Computed values

At the DFT-r2SCAN level, VSi2 (I4/mmm) shows a volume-normalised absorption cross-section of a small spherical particle in water over 400–700 nm of 7.0 μm²/μm³ and a volume-normalised absorption cross-section of a small spherical particle in water over 700–1350 nm of 7.7 μm²/μm³.